Calculated properties

With r2SCAN, we obtain for CuAu-ordered Ga₀.₅Al₀.₅As a volume of the unit cell (4 atoms) of 91.71 Å³.
Calculations on TiSi [P4/mmm] with OFR2 yield a unit cell volume (Z = 1) of 28.34 Å³ and a volume per atom of 14.17 Å³.
Calculations on ordered In₀.₃₇₅Al₀.₆₂₅Sb [Cm] with CHGNet 0.3.0 (machine-learned potential) yield a cell volume V of 1034 Å³ and a number of atoms in the cell of 32.
With OFR2, we obtain for InPbSb₂ [R3̄m] a unit-cell volume (hexagonal axes, 12 atoms) of 348.0 Å³ and a volume per atom of 29.00 Å³.